Computed values

At the r2SCAN with HSE06 band edges level, F(O) in Sr(NO3)2 [No. 205] shows a ZPL (e⁻ capture at q = 0) of 2.27 eV, a reorganisation energy λ for electron capture by a centre of charge 0 of 1.23 eV, an average phonon energy ⟨ħω⟩ for electron trapping at a defect of charge 0 of 101 meV, a classical ΔEb for nonradiative electron capture at charge 0 of 0.22 eV, an emission peak energy for radiative electron capture in charge state 0 of 1.04 eV and a luminescence band width at 300 K for capture of an electron by the defect with charge 0 of 0.85 eV.
At the r2SCAN with HSE06 band edges level, O(i) in Ta2O5 [No. 8] (remark: further charges may be stable) shows a ZPL (e⁻ capture at q = +2) of 3.23 eV, a reorganisation energy λ for electron capture by a centre of charge +2 of 1.36 eV, an emission peak energy for radiative electron capture in charge state +2 of 1.87 eV and a luminescence band width at 300 K for capture of an electron by the defect with charge +2 of 0.88 eV.
At the r2SCAN with HSE06 band edges level, Nd at the Ag position in Ag₆Mo₁₀O₃₃ [#2] (lattice site 2i, frac. coords [0.16, 0.48, 0.21]) (remark: further charges may be stable) shows a ZPL (h⁺ capture at q = +1) of 2.12 eV, a Franck–Condon relaxation energy on hole trapping by the +1 charge state of 0.65 eV, an average phonon energy for hole capture in charge state +1 of 78 meV, a classical barrier for nonradiative hole capture in charge state +1 of 0.85 eV, a peak emission energy Eem for hole capture at charge +1 (if radiative) of 1.48 eV and a FWHM at 300 K of the luminescence from hole capture by a centre of charge +1 of 0.56 eV.
At the r2SCAN with HSE06 band edges level, Zr(Nd) in NdEr3S6 [No. 11] (remark: further charges may be stable) shows a ZPL (h⁺ capture at q = 0) of 1.47 eV, a Franck–Condon relaxation energy on hole trapping by the 0 charge state of 0.30 eV, an average phonon energy for hole capture in charge state 0 of 29 meV, a lower limit of the Huang-Rhys parameter for hole capture at q = 0 of 10.1, a classical barrier for nonradiative hole capture in charge state 0 of 1.16 eV and a peak emission energy Eem for hole capture at charge 0 (if radiative) of 1.17 eV.
According to r2SCAN with HSE06 band edges, Li on Sr's site in tetragonal SrSnO3 [I4/mcm] has a ZPL (e⁻ capture at q = 0) of 2.49 eV, a reorganisation energy λ for electron capture by a centre of charge 0 of 1.03 eV, an average phonon energy ⟨ħω⟩ for electron trapping at a defect of charge 0 of 50 meV, a lower limit of the Huang-Rhys parameter for electron capture at q = 0 of 20.4, a classical ΔEb for nonradiative electron capture at charge 0 of 0.52 eV and an emission peak energy for radiative electron capture in charge state 0 of 1.46 eV.
At the r2SCAN with HSE06 band edges level, V(Mg) in Ba2Mg(BO3)2 [No. 166] shows a ZPL (e⁻ capture at q = -1) of 5.22 eV, a reorganisation energy λ for electron capture by a centre of charge -1 of 1.25 eV, an average phonon energy ⟨ħω⟩ for electron trapping at a defect of charge -1 of 81 meV, a classical ΔEb for nonradiative electron capture at charge -1 of 3.15 eV, an emission peak energy for radiative electron capture in charge state -1 of 3.97 eV and a luminescence band width at 300 K for capture of an electron by the defect with charge -1 of 0.78 eV.
At the r2SCAN with HSE06 band edges level, Al(Hf) in tetragonal perovskite SrHfO3 (remark: further charges may be stable; The perfect crystal gains by a distortion that a defect or a carrier set off in another calculation, so it is probably unstable at 0 K, and these numbers are for the undistorted form) shows a ZPL (e⁻ capture at q = 0) of 4.58 eV, a reorganisation energy λ for electron capture by a centre of charge 0 of 1.21 eV, an average phonon energy ⟨ħω⟩ for electron trapping at a defect of charge 0 of 54 meV, a lower limit of the Huang-Rhys parameter for electron capture at q = 0 of 22.4, a classical ΔEb for nonradiative electron capture at charge 0 of 2.36 eV and an emission peak energy for radiative electron capture in charge state 0 of 3.37 eV.
According to r2SCAN with HSE06 band edges, N(O) in Ba2SrO3 [No. 71] (site 2d at 0.5 0 0.5) has a ZPL (h⁺ capture at q = -1) of 2.21 eV, a Franck–Condon relaxation energy on hole trapping by the -1 charge state of 0.76 eV, an average phonon energy for hole capture in charge state -1 of 37 meV, a lower limit of the Huang-Rhys parameter for hole capture at q = -1 of 20.5, a classical barrier for nonradiative hole capture in charge state -1 of 0.69 eV and a peak emission energy Eem for hole capture at charge -1 (if radiative) of 1.45 eV.
According to HSE06 hybrid DFT, Mn on B's site in h-BN [P63/mmc] has a ZPL (h⁺ capture at q = -1) of 3.30 eV, a Franck–Condon relaxation energy on hole trapping by the -1 charge state of 0.47 eV, an average phonon energy for hole capture in charge state -1 of 119 meV, a lower limit of the Huang-Rhys parameter for hole capture at q = -1 of 4.0, a classical barrier for nonradiative hole capture in charge state -1 of 4.20 eV and a peak emission energy Eem for hole capture at charge -1 (if radiative) of 2.82 eV.
At the r2SCAN with HSE06 band edges level, S(Zn) in ordered Cd0.5Zn0.5S [No. 26] (remark: further charges may be stable) shows a ZPL (h⁺ capture at q = -2) of 1.64 eV, a Franck–Condon relaxation energy on hole trapping by the -2 charge state of 0.45 eV, an average phonon energy for hole capture in charge state -2 of 22 meV, a lower limit of the Huang-Rhys parameter for hole capture at q = -2 of 20.7, a classical barrier for nonradiative hole capture in charge state -2 of 0.78 eV and a peak emission energy Eem for hole capture at charge -2 (if radiative) of 1.19 eV.
At the r2SCAN with HSE06 band edges level, Ni(Ga) in CaGa2O4 [No. 33] (site 4a at 0.15 0.24 0.35) (remark: further charges may be stable) shows a ZPL (h⁺ capture at q = -1) of 2.91 eV, a Franck–Condon relaxation energy on hole trapping by the -1 charge state of 1.15 eV, an average phonon energy for hole capture in charge state -1 of 55 meV, a lower limit of the Huang-Rhys parameter for hole capture at q = -1 of 20.8, a classical barrier for nonradiative hole capture in charge state -1 of 0.68 eV and a peak emission energy Eem for hole capture at charge -1 (if radiative) of 1.77 eV.
At the r2SCAN+rVV10 with HSE06 band edges level, O(S) in NbS3 [No. 14] (site 4e at 0.38 0.16 0.59) shows a ZPL (e⁻ capture at q = +1) of 0.65 eV, a reorganisation energy λ for electron capture by a centre of charge +1 of 0.30 eV, an average phonon energy ⟨ħω⟩ for electron trapping at a defect of charge +1 of 25 meV, a lower limit of the Huang-Rhys parameter for electron capture at q = +1 of 11.7, a classical ΔEb for nonradiative electron capture at charge +1 of 0.10 eV and an emission peak energy for radiative electron capture in charge state +1 of 0.35 eV.